Calculated properties

compound & space group & functional & plasmonic quality −ε1/ε2 at 633 nm & sunlight absorbed by an opaque piece [%] & daylight through a 10 nm film [%] & width of hyperbolic range [eV] & mean interband ε2 from 800 to 2500 nm \\
\hline
As2SnTe4 & Cmcm & r2SCAN+rVV10 & 0.26 & 31 & 12 & 0.00 & 58 \\